Task: estimate the MACE-MPA-0 (machine-learned potential) result for Cu3Au-type InLa3.
Answer: unit cell volume (Z = 1) 130.8 Å³ and volume per atom 32.70 Å³

Q: What does BEEF-vdW give for Ga2PtLa (Cmcm, #63)?
A: The cell volume (Z = 4) is 351.1 Å³ and the volume per atom is 21.95 Å³.

Q: What does SevenNet-l3i5 (machine-learned potential) give for Fe2Sb (P4/nmm)?
A: The volume of the conventional unit cell is 93.23 Å³ and the number of formula units Z is 2.

Task: estimate the r2SCAN meta-GGA result for Au2Pb (Fd-3m).
Answer: cell volume V (Z = 8) 520.7 Å³

Q: What does r2SCAN+U give for ThFeI5Br (P1, #1)?
A: The unit-cell volume (8 atoms) is 350.2 Å³.

Task: estimate the r2SCAN meta-GGA result for V3Rb3O8 (P-3m1, #164).
Answer: cell volume V 219.7 Å³, number of formula units Z 1 and volume per atom 15.69 Å³

Q: What does PET-OMat-S (machine-learned potential) give for PtFeNi6 (Fm-3m)?
A: The unit cell volume (Z = 4) is 371.7 Å³.

Task: estimate the PET-OMat-S (machine-learned potential) result for In8Sn3 (C2/m) (remark: doubtful: it relaxed to a cell whose proportions differ from the given one's by over 8%).
Answer: unit cell volume 611.7 Å³ and number of atoms in the cell 22